CdBiSb [P1] | r2SCAN+rVV10 | Cd 4d orbital occupancy per atom 10 | E$_F$-referenced center of mass of the occupied Cd 4d partial DOS -9.18 eV | Bi 6s orbital occupancy per atom 1.9 | E$_F$-referenced center of mass of the occupied Bi 6s partial DOS -11.11 eV | Bi 6p orbital occupancy per atom 3.4 | E$_F$-referenced center of mass of the occupied Bi 6p partial DOS -2.99 eV
TlMnScBr6 (thallium manganese scandium bromide) [P-31c] | r2SCAN+U+rVV10 | Br 4p orbital occupancy per atom 5.5 | mean energy of the filled bromine 4p states measured from the valence band edge -2.10 eV
ordered Cs$_{2.5}$Na$_{0.5}$As [P6$_3$/mmc] | r2SCAN+rVV10 | Cs 5p orbital occupancy per atom 6.0 | mean energy of the filled cesium 5p states measured from the valence band edge -9.98 eV | As 4s orbital occupancy per atom 1.8 | mean energy of the filled arsenic 4s states measured from the valence band edge -8.51 eV | As 4p orbital occupancy per atom 4.7 | mean energy of the filled arsenic 4p states measured from the valence band edge -0.46 eV
K$_2$BeSnS$_4$ [I-4] | r2SCAN+rVV10 | K 3p orbital occupancy per atom 6.0 | mean energy of the filled potassium 3p states measured from the valence band edge -12.80 eV | Sn 5s orbital occupancy per atom 1.2 | mean energy of the filled tin 5s states measured from the valence band edge -7.86 eV | Sn 5p orbital occupancy per atom 2.0 | S 3p orbital occupancy per atom 4.8
Mg$_2$Au$_3$Zn$_4$ [C2/m] | r2SCAN | Au 5d orbital occupancy per atom 9.8 | E$_F$-referenced center of mass of the occupied Au 5d partial DOS -5.41 eV | Zn 3d orbital occupancy per atom 10 | E$_F$-referenced center of mass of the occupied Zn 3d partial DOS -7.99 eV
cubic Na$_2$S | r2SCAN | S 3p orbital occupancy per atom 5.4 | mean energy of the filled sulfur 3p states measured from the valence band edge -0.59 eV
Cs$_5$Cr$_2$S$_6$ [P1] | r2SCAN+rVV10 | Cs 5p orbital occupancy per atom 6.0 | mean energy of the filled cesium 5p states measured from the valence band edge -9.22 eV | Cr 3d orbital occupancy per atom 4.8 | mean energy of the filled chromium 3d states measured from the valence band edge -2.86 eV | S 3p orbital occupancy per atom 5.0 | mean energy of the filled sulfur 3p states measured from the valence band edge -2.83 eV
PrScGe [I4/mmm] | r2SCAN | Ge 4p orbital occupancy per atom 3.3 | E$_F$-referenced center of mass of the occupied Ge 4p partial DOS -2.01 eV
BiAlIrO$_6$ [P-31c] | r2SCAN | Bi 6s orbital occupancy per atom 1.8 | mean energy of the filled bismuth 6s states measured from the valence band edge -8.72 eV | Bi 6p orbital occupancy per atom 1.2 | mean energy of the filled bismuth 6p states measured from the valence band edge -4.74 eV | Al 3p orbital occupancy per atom 0.6 | mean energy of the filled aluminum 3p states measured from the valence band edge -4.91 eV
BaAl$_2$Si$_3$O$_4$N$_4$ [Cmc2$_1$] | r2SCAN | O 2p orbital occupancy per atom 5.2 | mean energy of the filled oxygen 2p states measured from the valence band edge -3.26 eV | N 2p orbital occupancy per atom 4.6 | mean energy of the filled nitrogen 2p states measured from the valence band edge -2.96 eV
Sr2Cu2NpS5 [C2/m] | r2SCAN | Cu 3d orbital occupancy per atom 9.7 | mean energy of the filled copper 3d states measured from the valence band edge -2.05 eV | Np 6d orbital occupancy per atom 2.4 | Np 5f orbital occupancy per atom 4.0 | mean energy of the filled neptunium 5f states measured from the valence band edge -1.04 eV | S 3p orbital occupancy per atom 4.9
LaPtSi$_2$ [Cmcm] | r2SCAN | Si 3p orbital occupancy per atom 2.8 | E$_F$-referenced center of mass of the occupied Si 3p partial DOS -3.56 eV
Pd2Au2In3 [Cmmm] | r2SCAN | In 5p orbital occupancy per atom 2.2 | E$_F$-referenced center of mass of the occupied In 5p partial DOS -4.08 eV
LaCu$_2$As$_2$O$_4$Te$_2$ [C2/m] | r2SCAN | As 4s orbital occupancy per atom 1.4 | E$_F$-referenced center of mass of the occupied As 4s partial DOS -8.52 eV | As 4p orbital occupancy per atom 1.9 | E$_F$-referenced center of mass of the occupied As 4p partial DOS -4.78 eV | O 2p orbital occupancy per atom 4.8 | E$_F$-referenced center of mass of the occupied O 2p partial DOS -4.03 eV
SrCd(OH)$_2$Cl$_2$ [P3m1] | r2SCAN+rVV10 | Cl 3p orbital occupancy per atom 5.7 | mean energy of the filled chlorine 3p states measured from the valence band edge -1.27 eV
Y$_2$In$_3$Ge$_3$ [Pmmm] | r2SCAN | Y 4d orbital occupancy per atom 2.3 | E$_F$-referenced center of mass of the occupied Y 4d partial DOS -2.84 eV | In 5s orbital occupancy per atom 1.1 | E$_F$-referenced center of mass of the occupied In 5s partial DOS -5.59 eV | In 5p orbital occupancy per atom 1.9 | E$_F$-referenced center of mass of the occupied In 5p partial DOS -3.69 eV
C$_{16}$H$_{13}$NO$_4$ [P-1] | r2SCAN+rVV10 | C 2p orbital occupancy per atom 2.8 | mean energy of the filled carbon 2p states measured from the valence band edge -4.95 eV | H 1s orbital occupancy per atom 0.7 | mean energy of the filled hydrogen 1s states measured from the valence band edge -5.67 eV | O 2p orbital occupancy per atom 4.4 | mean energy of the filled oxygen 2p states measured from the valence band edge -4.03 eV
Mg2Ir2Zn3 [C2/m] | r2SCAN | Ir 5d orbital occupancy per atom 8.6 | E$_F$-referenced center of mass of the occupied Ir 5d partial DOS -2.52 eV | Zn 3d orbital occupancy per atom 10 | E$_F$-referenced center of mass of the occupied Zn 3d partial DOS -7.49 eV
LaMoO$_4$ [Cmcm] | r2SCAN+U | O 2p orbital occupancy per atom 4.8 | mean energy of the filled oxygen 2p states measured from the valence band edge -3.92 eV
anatase-type SnO$_2$ [I4$_1$/amd] | r2SCAN | Sn 5s orbital occupancy per atom 0.6 | mean energy of the filled tin 5s states measured from the valence band edge -6.15 eV | Sn 5p orbital occupancy per atom 0.9 | mean energy of the filled tin 5p states measured from the valence band edge -3.34 eV | O 2p orbital occupancy per atom 5.0 | mean energy of the filled oxygen 2p states measured from the valence band edge -1.93 eV
Rb$_2$PbNp$_2$Se$_6$ [C2/m] | r2SCAN+rVV10 | Rb 4p orbital occupancy per atom 6.0 | mean energy of the filled rubidium 4p states measured from the valence band edge -10.67 eV | Pb 6s orbital occupancy per atom 2.0 | mean energy of the filled lead 6s states measured from the valence band edge -6.58 eV | Pb 6p orbital occupancy per atom 1.6 | Np 6d orbital occupancy per atom 2.3
InHf$_4$N$_2$S [P-6m2] | r2SCAN | N 2p orbital occupancy per atom 4.0 | E$_F$-referenced center of mass of the occupied N 2p partial DOS -6.22 eV | S 3p orbital occupancy per atom 4.5 | E$_F$-referenced center of mass of the occupied S 3p partial DOS -6.16 eV
RbSr$_3$Br$_7$ [C2/m] | r2SCAN+rVV10 | Rb 4p orbital occupancy per atom 6.0 | mean energy of the filled rubidium 4p states measured from the valence band edge -9.54 eV | Br 4p orbital occupancy per atom 5.8 | mean energy of the filled bromine 4p states measured from the valence band edge -1.36 eV
CsGd$_2$Cu$_3$S$_5$ [Cmcm] | r2SCAN | Cs 5p orbital occupancy per atom 6.0 | mean energy of the filled cesium 5p states measured from the valence band edge -8.49 eV | Gd 5d orbital occupancy per atom 1.9 | Gd 4f orbital occupancy per atom 7.1 | mean energy of the filled gadolinium 4f states measured from the valence band edge -4.81 eV | Cu 3d orbital occupancy per atom 9.7